Zr2TeSe2 (space group C2/c) / DFT (r2SCAN) / plasma frequency: 3.25 eV / rms Fermi velocity: 4.22 ×10⁵ m/s / resistivity times mean free path: 21.3 ×10⁻¹⁶ Ω m² / lowest plasma frequency: 2.41 eV / highest plasma frequency: 4.04 eV / resistivity times mean free path along best axis: 14.6 ×10⁻¹⁶ Ω m²
Cu2(OH)3Cl (space group P21/m) / r2SCAN+rVV10 / gap slope with pressure: 24.6 meV/GPa / calculated gap slope with log volume: -1.16 eV / calculated least direct gap slope with log volume: -0.26 eV / log moment slope with log volume: -0.04 / hydrostatic bulk modulus: 47.2 GPa
Ba2In2O5 (space group P4/mmm) / DFT (r2SCAN) / formation energy: -2.3 eV per atom
BaAlGeF (space group P4/nmm) / DFT (r2SCAN) / unscreened plasma energy of free electrons: 1.50 eV / least unscreened plasma energy over polarisations: 0.08 eV / lowest plasmon: 0.50 eV / width of clear window above plasmon: 0.06 eV / sunlight absorbed by an opaque piece: 68 % / daylight through a 10 nm film: 54 %
Tl2MnSiS4 (space group C2/c) / r2SCAN+rVV10 / electron effective mass: 1.40 electron masses
MnTeS2 (space group P2/m) / r2SCAN+rVV10 / field gradient Vzz (Te): -58.2 ×10²¹ V/m² / field gradient's asymmetry (Te): 0.25
Bi4P2S3 (space group P-3m1) / r2SCAN+D3(BJ) (remark: without LO-TO splitting) / highest zone-center phonon: 277 cm⁻¹
ordered Ge0.5Si4.5C (space group Pmm2), under uniaxial strain of +0.8% in the [100] direction / DFT (LDA) / density of states within about 0.4 eV of the Fermi level: 0.066 states/eV per atom
KAuS (space group Cmcm) / GW (G₀W₀@r2SCAN) / calculated band gap: 3.7 eV
La2Rh2Al (space group C2/c) / DFT (r2SCAN) / interband ε2 (0.5 eV): 86 / interband ε2 (0.75 eV): 51 / interband ε2 (1 eV): 36 / interband ε2 (1.25 eV): 29 / interband ε2 (1.5 eV): 24 / interband ε2 (2 eV): 18
CaPd2Sn (space group Pmmn) / DFT (r2SCAN) / mean Bader charge (Ca): 1.43 e / mean Bader charge (Pd): -0.78 e / mean Bader charge (Sn): 0.13 e
Rb2NaPaSe4 (space group P2/m) / r2SCAN+rVV10 shifted to the HSE06 gap / calculated onset above band gap: 0.21 eV / onset of direct absorption at 10 per μm: 2.76 eV / direct absorption at 589 nm: 0.00 per μm / efficiency of an ideal solar cell 0.5 μm thick by direct absorption: 11.8 %